First-principles data

HSE06 gives tetragonal intermetallic Sc₂Rh₄ZnAl (P4/mmm) a unit-cell volume (8 atoms) of 118.1 Å³. PBEsol predicts that orthorhombic Sc₅InN₆ (scandium indium nitride) (Cmmm) has a unit-cell volume (24 atoms) of 273.2 Å³. PBEsol predicts that orthorhombic Ag1 Br3 Cl3 Cs2 In1 (Fmm2) has a cell volume (40 atoms) of 1210 Å³. MACE-MPA-0 (machine-learned potential) gives monoclinic Ba2 Ge1 Se2 Te2 (P2₁/m) a unit-cell volume of 492.7 Å³, a number of atoms in the cell of 14 and a volume per atom of 35.20 Å³.